Calculated properties

Q: What does HSE06 + spin-orbit coupling give for Ca3SnH2 [Cmcm]?
A: The thermopower S (undoped, T = 300 K) is -231 uV/K, the thermopower S (undoped, T = 600 K) is -206 uV/K and the thermopower S (undoped, T = 900 K) is -199 uV/K.

Task: estimate the r2SCAN with HSE06 band edges result for a Si-on-N antisite in Ca4SiN4 [P2_1/c] (site 4e, (x, y, z) = (0.4, 0.53, 0.6), μ limit with the lowest defect E_form) (remark: further charges may be stable).
Answer: defect formation enthalpy with the Fermi energy at midgap 3.09 eV